Calculated properties

Q: What does r²SCAN give for the (11-22) surface of PbCdUO6 (space group P312)?
A: The γ_surf is 0.77 J m-2.

Experimentally, YbTe (Fm-3m) has a zone-centre TO phonon of 98 cm⁻¹ (IR).
Q: What does r2SCAN+D4 give for NaCl-type ytterbium telluride (remark: without LO-TO splitting)?
A: The highest Γ-point phonon frequency is 120 1/cm.

Q: What does r²SCAN give for η-uranium trioxide?
A: The incompressibility is 88 GPa.

Task: estimate the the study of a molecule's splitting in DFT (r2SCAN, on a path from the gas that only a learned potential relaxed) result for the (041) facet of Mg₂Pd₄CdTl intermetallic (space group Pbam, no. 55) (remark: on (041)).
Answer: DFT-r2SCAN reaction barrier for H₂ dissociation starting from the free molecule and clean surface 0 eV